Calculated properties

When hexagonal HfCoGa in P-62m is calculated with r²SCAN, the isochoric heat capacity (50 K) is 19.8 J/(mol K), the isochoric heat capacity (100 K) is 47.7 J/(mol K), the isochoric heat capacity (200 K) is 66.0 J/(mol K), the isochoric heat capacity (298 K) is 70.5 J/(mol K), the isochoric heat capacity (600 K) is 73.8 J/(mol K) and the isochoric heat capacity (1000 K) is 74.4 J/(mol K).
When NiMnO2F2 in P2/c is calculated with r²SCAN+U, the isochoric heat capacity (50 K) is 9.0 J/(mol K), the isochoric heat capacity (100 K) is 39.0 J/(mol K), the isochoric heat capacity (200 K) is 88.2 J/(mol K), the isochoric heat capacity (298 K) is 113.4 J/(mol K), the isochoric heat capacity (600 K) is 138.6 J/(mol K) and the isochoric heat capacity (1000 K) is 145.2 J/(mol K).
When rhombohedral ScIr3Si7 in R-3c is calculated with r²SCAN, the isochoric heat capacity (50 K) is 37 J/(mol K), the isochoric heat capacity (100 K) is 113 J/(mol K), the isochoric heat capacity (200 K) is 202 J/(mol K), the isochoric heat capacity (298 K) is 236 J/(mol K), the isochoric heat capacity (600 K) is 264 J/(mol K) and the isochoric heat capacity (1000 K) is 271 J/(mol K).
When HfV2O7 in Pa-3 is calculated with r²SCAN, the isochoric heat capacity (50 K) is 40 J/(mol K), the isochoric heat capacity (100 K) is 90 J/(mol K), the isochoric heat capacity (200 K) is 152 J/(mol K), the isochoric heat capacity (298 K) is 184 J/(mol K), the isochoric heat capacity (600 K) is 225 J/(mol K) and the isochoric heat capacity (1000 K) is 240 J/(mol K).
When monoclinic GaAl2N3 in Cc is calculated with r²SCAN, the isochoric heat capacity (50 K) is 4.8 J/(mol K), the isochoric heat capacity (100 K) is 24.0 J/(mol K), the isochoric heat capacity (200 K) is 64.2 J/(mol K), the isochoric heat capacity (298 K) is 94.2 J/(mol K), the isochoric heat capacity (600 K) is 131.4 J/(mol K) and the isochoric heat capacity (1000 K) is 142.8 J/(mol K).
We ran r²SCAN+rVV10 on cubic SrBi3 in Pm-3m and found that its isochoric heat capacity (50 K) is 75.2 J/(mol K), its isochoric heat capacity (100 K) is 92.0 J/(mol K), its isochoric heat capacity (200 K) is 97.6 J/(mol K), its isochoric heat capacity (298 K) is 98.8 J/(mol K), its isochoric heat capacity (600 K) is 99.6 J/(mol K) and its isochoric heat capacity (1000 K) is 99.6 J/(mol K).
We ran r²SCAN+U on MgMnAsO6 in P-31c and found that its isochoric heat capacity (50 K) is 12.6 J/(mol K), its isochoric heat capacity (100 K) is 48.6 J/(mol K), its isochoric heat capacity (200 K) is 118.8 J/(mol K), its isochoric heat capacity (298 K) is 161.1 J/(mol K), its isochoric heat capacity (600 K) is 205.2 J/(mol K) and its isochoric heat capacity (1000 K) is 216.9 J/(mol K).
We ran r²SCAN+rVV10 on orthorhombic Cs2AgNbS4 in Fddd and found that its isochoric heat capacity (50 K) is 87.2 J/(mol K), its isochoric heat capacity (100 K) is 132.8 J/(mol K), its isochoric heat capacity (200 K) is 170.4 J/(mol K), its isochoric heat capacity (298 K) is 184.8 J/(mol K), its isochoric heat capacity (600 K) is 195.2 J/(mol K) and its isochoric heat capacity (1000 K) is 198.4 J/(mol K).
When trigonal SrMn(PO4)2 in P-3 is calculated with r²SCAN+U, the isochoric heat capacity (50 K) is 32 J/(mol K), the isochoric heat capacity (100 K) is 80 J/(mol K), the isochoric heat capacity (200 K) is 151 J/(mol K), the isochoric heat capacity (298 K) is 197 J/(mol K), the isochoric heat capacity (600 K) is 259 J/(mol K) and the isochoric heat capacity (1000 K) is 283 J/(mol K).
We ran r²SCAN+rVV10 on orthorhombic Sr2ZnSbP in Cmc21 and found that its isochoric heat capacity (50 K) is 50.5 J/(mol K), its isochoric heat capacity (100 K) is 90.0 J/(mol K), its isochoric heat capacity (200 K) is 113.5 J/(mol K), its isochoric heat capacity (298 K) is 119.5 J/(mol K), its isochoric heat capacity (600 K) is 123.5 J/(mol K) and its isochoric heat capacity (1000 K) is 124.0 J/(mol K).
We ran r²SCAN+rVV10 on orthorhombic GaTeF in Pnnm and found that its isochoric heat capacity (50 K) is 27.3 J/(mol K), its isochoric heat capacity (100 K) is 48.6 J/(mol K), its isochoric heat capacity (200 K) is 63.0 J/(mol K), its isochoric heat capacity (298 K) is 68.4 J/(mol K), its isochoric heat capacity (600 K) is 72.9 J/(mol K) and its isochoric heat capacity (1000 K) is 74.1 J/(mol K).
When orthorhombic ordered CdTe0.75Se0.25 in Pmm2 is calculated with r²SCAN+rVV10, the isochoric heat capacity (50 K) is 25.4 J/(mol K), the isochoric heat capacity (100 K) is 40.0 J/(mol K), the isochoric heat capacity (200 K) is 47.0 J/(mol K), the isochoric heat capacity (298 K) is 48.6 J/(mol K), the isochoric heat capacity (600 K) is 49.6 J/(mol K) and the isochoric heat capacity (1000 K) is 49.8 J/(mol K).
We ran r²SCAN+U on tetragonal CoGaAlO4 in P4122 and found that its isochoric heat capacity (50 K) is 9.1 J/(mol K), its isochoric heat capacity (100 K) is 37.1 J/(mol K), its isochoric heat capacity (200 K) is 92.4 J/(mol K), its isochoric heat capacity (298 K) is 125.3 J/(mol K), its isochoric heat capacity (600 K) is 158.9 J/(mol K) and its isochoric heat capacity (1000 K) is 168.7 J/(mol K).
We ran r²SCAN+rVV10 on orthorhombic ordered Ba0.2Sr0.8S in Immm and found that its isochoric heat capacity (50 K) is 15.2 J/(mol K), its isochoric heat capacity (100 K) is 33.2 J/(mol K), its isochoric heat capacity (200 K) is 44.4 J/(mol K), its isochoric heat capacity (298 K) is 47.4 J/(mol K), its isochoric heat capacity (600 K) is 49.2 J/(mol K) and its isochoric heat capacity (1000 K) is 49.6 J/(mol K).
When triclinic V4O7F5 in P1 is calculated with r²SCAN+U, the isochoric heat capacity (50 K) is 38 J/(mol K), the isochoric heat capacity (100 K) is 122 J/(mol K), the isochoric heat capacity (200 K) is 238 J/(mol K), the isochoric heat capacity (298 K) is 298 J/(mol K), the isochoric heat capacity (600 K) is 365 J/(mol K) and the isochoric heat capacity (1000 K) is 386 J/(mol K).
We ran r²SCAN+U on Ca4MnO5 in I4/m and found that its isochoric heat capacity (50 K) is 22 J/(mol K), its isochoric heat capacity (100 K) is 87 J/(mol K), its isochoric heat capacity (200 K) is 175 J/(mol K), its isochoric heat capacity (298 K) is 210 J/(mol K), its isochoric heat capacity (600 K) is 239 J/(mol K) and its isochoric heat capacity (1000 K) is 245 J/(mol K).
We ran r²SCAN on tetragonal Ca2NiN2 in I4/mmm and found that its isochoric heat capacity (50 K) is 13.5 J/(mol K), its isochoric heat capacity (100 K) is 48.5 J/(mol K), its isochoric heat capacity (200 K) is 86.5 J/(mol K), its isochoric heat capacity (298 K) is 102.0 J/(mol K), its isochoric heat capacity (600 K) is 117.5 J/(mol K) and its isochoric heat capacity (1000 K) is 122.0 J/(mol K).
We ran r²SCAN on YBiV2O8 in I-4m2 and found that its isochoric heat capacity (50 K) is 44 J/(mol K), its isochoric heat capacity (100 K) is 110 J/(mol K), its isochoric heat capacity (200 K) is 187 J/(mol K), its isochoric heat capacity (298 K) is 227 J/(mol K), its isochoric heat capacity (600 K) is 274 J/(mol K) and its isochoric heat capacity (1000 K) is 289 J/(mol K).
When KGeON in Pca21 is calculated with r²SCAN, the isochoric heat capacity (50 K) is 14.8 J/(mol K), the isochoric heat capacity (100 K) is 38.4 J/(mol K), the isochoric heat capacity (200 K) is 63.6 J/(mol K), the isochoric heat capacity (298 K) is 76.4 J/(mol K), the isochoric heat capacity (600 K) is 91.6 J/(mol K) and the isochoric heat capacity (1000 K) is 96.8 J/(mol K).
We ran r²SCAN+U on triclinic BaFeSn2F8 in P-1 and found that its isochoric heat capacity (50 K) is 84 J/(mol K), its isochoric heat capacity (100 K) is 170 J/(mol K), its isochoric heat capacity (200 K) is 246 J/(mol K), its isochoric heat capacity (298 K) is 271 J/(mol K), its isochoric heat capacity (600 K) is 292 J/(mol K) and its isochoric heat capacity (1000 K) is 296 J/(mol K).
We ran r²SCAN on monoclinic Ca2YAgS4 in P2/m and found that its isochoric heat capacity (50 K) is 55.2 J/(mol K), its isochoric heat capacity (100 K) is 120.0 J/(mol K), its isochoric heat capacity (200 K) is 172.0 J/(mol K), its isochoric heat capacity (298 K) is 186.4 J/(mol K), its isochoric heat capacity (600 K) is 196.0 J/(mol K) and its isochoric heat capacity (1000 K) is 198.4 J/(mol K).
When Zn2InGaO5 in P63/mmc is calculated with r²SCAN, the isochoric heat capacity (50 K) is 27.0 J/(mol K), the isochoric heat capacity (100 K) is 72.0 J/(mol K), the isochoric heat capacity (200 K) is 139.5 J/(mol K), the isochoric heat capacity (298 K) is 175.5 J/(mol K), the isochoric heat capacity (600 K) is 209.7 J/(mol K) and the isochoric heat capacity (1000 K) is 218.7 J/(mol K).
When monoclinic BaP3 in P21/c is calculated with r²SCAN+rVV10, the isochoric heat capacity (50 K) is 28.8 J/(mol K), the isochoric heat capacity (100 K) is 54.0 J/(mol K), the isochoric heat capacity (200 K) is 78.4 J/(mol K), the isochoric heat capacity (298 K) is 88.4 J/(mol K), the isochoric heat capacity (600 K) is 96.4 J/(mol K) and the isochoric heat capacity (1000 K) is 98.4 J/(mol K).
When orthorhombic YMn2O5 in Pbam is calculated with r²SCAN+U, the isochoric heat capacity (50 K) is 12.0 J/(mol K), the isochoric heat capacity (100 K) is 47.2 J/(mol K), the isochoric heat capacity (200 K) is 110.4 J/(mol K), the isochoric heat capacity (298 K) is 146.4 J/(mol K), the isochoric heat capacity (600 K) is 183.2 J/(mol K) and the isochoric heat capacity (1000 K) is 193.6 J/(mol K).